Simulation summary

Ag2 Rb2 Se1 Te1 (space group P-6m2, hexagonal) / PBEsol / volume of the conventional unit cell: 186.8 Å³ / number of atoms in the cell: 6 / volume per atom: 31.13 Å³
As1 Co1 F8 (space group P-1, triclinic) / r2SCAN+U / unit cell volume (Z = 1): 127.5 Å³
GaAl2N3 (space group C222) / r2SCAN / volume of the unit cell: 257.8 Å³ / number of formula units Z: 4 / volume per atom: 10.74 Å³
Cr1 I1 S1 (space group P42/mmc, tetragonal) / r2SCAN / unit-cell volume (Z = 4): 295.8 Å³ / volume per atom: 24.65 Å³